Simulation summary

crystal	symmetry	theory	dω_max/dP [cm-1/GPa]	mode Grüneisen parameter γ(ω_max)	minimum of −∂ln ω_i/∂ln V over modes with ω_i ≥ 50 cm-1	bulk modulus [GPa]	lab value
mazorite (tribarium phosphate)	-	DFT (r2SCAN)	4.7	0.36	0.17	80	-
nickel monotelluride	R-3m, #166	r2SCAN+rVV10	2.0	0.36	0.36	45	NiTe (P63/mmc): bulk modulus = 103 GPa